Fm-3m LaH2(111) on P63/mmc MoTe2(0001) by r²SCAN+rVV10 (remark: this method failed a lab check: work of separation) → work per unit area to separate the interface into two free surfaces 0.921 J/m²
UMn4P2 (space group #136) by r²SCAN → resistivity × MFP, worst axis 28.0 ×10⁻¹⁶ Ω m²
zirconium molybdate (space group #12) by r²SCAN+rVV10 → average frequency weighted by the Zr partial VDOS 207 cm-1, average frequency weighted by the Mo partial VDOS 295 cm-1, average frequency weighted by the O partial VDOS 430 cm-1
Ti2AuSn (space group #123) by r²SCAN → real relative permittivity (n² − k²) at 633 nm 6.3, ε″(633 nm) 19
Mg(NO3)2·2H2O (space group P21/c) by r²SCAN+rVV10 → m*e (∥ layers) 6.7 mₑ, conduction-band density-of-states effective mass 4.8 mₑ, effective density of states for electrons at T = 300 K 2.6e+20 cm^-3, energy separation between the two lowest conduction bands 0.05 eV, mh 9.7 mₑ, mh* (∥ layers) 8.6 mₑ
Fe-B-Ta glass (26 at.% B and 10 at.% Ta, balance Fe) by r²SCAN (remark: a learned potential made the glass; this method failed its lab check) → lattice component of the thermal conductivity at 300 K 0.70 W/(m K)
Ge2SiAs3 (space group C2/m) by r²SCAN+rVV10 and r²SCAN → Froehlich coupling parameter of the electron polaron 0.077, conduction-band polaron binding energy 2.2 meV, conduction-band polaron mass 0.40 mₑ, Fröhlich coupling constant α for holes 0.097, polaronic binding energy of a hole 2.8 meV, polaron-renormalised hole mass 0.36 mₑ
CsGdCdSe3 (space group #63) by mBEEF → largest on-site spin moment 6.837 Bohr magnetons
bismuth oxide (space group #14), magnesium dopant on a bismuth site (Mg_{Bi}), site 4e at 0.07 0.13 0.16, in the growth that favours it most by r²SCAN with HSE06 band edges (remark: further charges may be stable) → formation energy in the +1 charge state with the Fermi level at the valence band maximum 0.91 eV, formation energy in the -1 charge state with the Fermi level at the valence band maximum 2.49 eV
HfVSe2Te2 (space group #187), on the lattice of HfMoSe2Te2 by HSE06 → calculated band-gap energy 0.00 eV
Ga4C3 (space group #166) by r²SCAN → wavenumber of the lowest-lying optical phonon at the Brillouin zone centre (negative if imaginary) 99.84 cm-1
Cs3Mg2SnCl9 (space group #164) by r²SCAN+rVV10 → energy above the convex hull 19 meV atom⁻¹, atomization energy per atom 3.54 eV atom⁻¹, volumetric mass density 3.49 g cm⁻³, E_form (SOC) -2.121 eV atom⁻¹
film of Pt6Si5(001) on LuVO4(100) by r²SCAN+rVV10 (remark: this method failed a lab check: work of separation) → work per unit area to separate the interface into two free surfaces 1.08 J/m²
Fm-3m Au(111) on Pm-3m Pd3Sn(111) by r²SCAN+rVV10 → work per unit area to separate the interface into two free surfaces 2.54 J/m², minimum interfacial distance 2.86 Å, contact potential Vc 0.65 eV
AgGaS2 (space group I-42d), on the lattice of AgGaSe2 by r²SCAN → reciprocal of the direction-averaged inverse hole effective mass 0.534 mₑ
SrLa2PtO5 (space group #127) by HSE06 → optical dielectric constant 4.73, refractive index (RI) 2.17, n_max − n_min 0.060, below-gap reflectance 0.137, optical polarizability 18.3 Å³ per formula unit